crystal & space group & theory & entropy at 298.15 K [J/(mol K)] & lab value \\
\hline
tellurium (Te) & P3₁21 & PET-OMAD-S (machine-learned potential) & 48.03 & standard entropy = 50 J/(mol K) (298 K) \\
MgBe₂N₂ & P-3m1 & PBEsol & 42.660 & - \\
ordered Ta₀.₅Nb₀.₅Mo & P4/mmm & PBEsol & 60.92 & - \\
Na3As-type sodium antimonide (Na3Sb) & - & PBEsol & 169.92 & standard entropy = 176.2 J/(mol K) (298 K) \\